Calculated properties

compound; space group; case; functional; S (undoped, T = 300 K) [μV K⁻¹]
NaCu3Se2; C2/m; temperature: 300; a constant relaxation time in r2SCAN with spin-orbit coupling; -85
TbNbRu2; Fm-3m; temperature: 300; a constant relaxation time in r2SCAN with spin-orbit coupling; -7